DFT results

- Co$_2$NiAg (space group P2$_1$/m, no. 11): EAM (force field) (remark: without LO-TO splitting) ω$_{max}$(Γ) 274 cm-1
- ErSH (space group P$\bar{6}$m2, no. 187): SevenNet-l3i5 (machine-learned potential) (remark: without LO-TO splitting) ω$_{max}$(Γ) 1447 cm-1
- ZrAl$_7$ (space group Fm$\bar{3}$m, no. 225): PET-MAD-S 1.6 (machine-learned potential) (remark: without LO-TO splitting) ω$_{max}$(Γ) 324 cm-1
- AlVO$_4$ (space group P$\bar{1}$, no. 2): r2SCAN (remark: without LO-TO splitting) ω$_{max}$(Γ) 1057 cm-1
- Ca(NH$_2$)$_2$ (space group P2$_1$/c, no. 14): r2SCAN (remark: without LO-TO splitting) ω$_{max}$(Γ) 3489 cm-1
- NaCdSb (space group P6$_3$/mmc, no. 194): PBEsol (remark: without LO-TO splitting) ω$_{max}$(Γ) 173 cm-1
- VTaCSe$_2$ (space group P3m1, no. 156), +0.75% (11$\bar{2}$0) biaxial strain: HSE06+D3(BJ) (remark: without LO-TO splitting) ω$_{max}$(Γ) 630 cm-1
- Nb$_5$W (space group C2/m, no. 12): HSE06 (remark: without LO-TO splitting) ω$_{max}$(Γ) 219 cm-1
- CsK2AuO2 (space group Pnma): r2SCAN (remark: without LO-TO splitting) ω$_{max}$(Γ) 585 cm-1
- SrAg$_2$O$_4$ (space group I4$_1$/a, no. 88): r2SCAN (remark: without LO-TO splitting) ω$_{max}$(Γ) 602 cm-1
- Hf$_4$C$_2$SbP (space group P$\bar{6}$m2, no. 187): PBEsol (remark: without LO-TO splitting) ω$_{max}$(Γ) 557 cm-1
- ZnIn$_2$PbAs$_4$ (space group I$\bar{4}$2m, no. 121): r2SCAN (remark: without LO-TO splitting) ω$_{max}$(Γ) 227 cm-1
- Ti4InSnC2 (space group P-6m2): PBEsol (remark: without LO-TO splitting) ω$_{max}$(Γ) 639 cm-1
- C$_3$BiH$_9$ (space group P$\bar{1}$, no. 2): r2SCAN+rVV10 (remark: without LO-TO splitting) ω$_{max}$(Γ) 3146 cm-1
- InCr(BF$_4$)F$_2$ (space group P1, no. 1): r2SCAN+U (remark: without LO-TO splitting) ω$_{max}$(Γ) 1134 cm-1
- Nb2VCr (space group P4/mmm): HSE06 (remark: without LO-TO splitting) ω$_{max}$(Γ) 285 cm-1